Simulation summary

r2SCAN+rVV10 run on monoclinic C4H8CuF2N2O2 (No. 14) finished: lattice vibrational free energy at 50 K = 194 meV atom⁻¹, lattice vibrational free energy at 100 K = 193 meV atom⁻¹, lattice vibrational free energy at 200 K = 186 meV atom⁻¹, lattice vibrational free energy at 298 K = 175 meV atom⁻¹, lattice vibrational free energy at 600 K = 119 meV atom⁻¹, lattice vibrational free energy at 1000 K = 7 meV atom⁻¹
DFT (r2SCAN) run on orthorhombic magnesium zirconium oxide MgZr2O5 (No. 63) finished: lattice vibrational free energy at 50 K = 68 meV atom⁻¹, lattice vibrational free energy at 100 K = 67 meV atom⁻¹, lattice vibrational free energy at 200 K = 59 meV atom⁻¹, lattice vibrational free energy at 298 K = 44 meV atom⁻¹, lattice vibrational free energy at 600 K = -37 meV atom⁻¹, lattice vibrational free energy at 1000 K = -201 meV atom⁻¹
DFT (r2SCAN) run on tetragonal sodium gold fluoride NaAuF4 (No. 140) finished: lattice vibrational free energy at 50 K = 47 meV atom⁻¹, lattice vibrational free energy at 100 K = 44 meV atom⁻¹, lattice vibrational free energy at 200 K = 29 meV atom⁻¹, lattice vibrational free energy at 298 K = 4 meV atom⁻¹, lattice vibrational free energy at 600 K = -110 meV atom⁻¹, lattice vibrational free energy at 1000 K = -320 meV atom⁻¹
r2SCAN+U run on AgMnVO4 (Pnma) finished: lattice vibrational free energy at 50 K = 60 meV atom⁻¹, lattice vibrational free energy at 100 K = 57 meV atom⁻¹, lattice vibrational free energy at 200 K = 44 meV atom⁻¹, lattice vibrational free energy at 298 K = 22 meV atom⁻¹, lattice vibrational free energy at 600 K = -81 meV atom⁻¹, lattice vibrational free energy at 1000 K = -274 meV atom⁻¹